Simulation summary

## Cu2MgSiSe2S2 [Fmm2, #42], valence-band holes
HSE06 + spin-orbit coupling results
highest power factor normalised by the relaxation time at room temperature: 22 ×10¹⁰ W/(m K² s)
highest power factor normalised by the relaxation time at 600 K: 54 ×10¹⁰ W/(m K² s)
highest power factor normalised by the relaxation time at 900 K: 80 ×10¹⁰ W/(m K² s)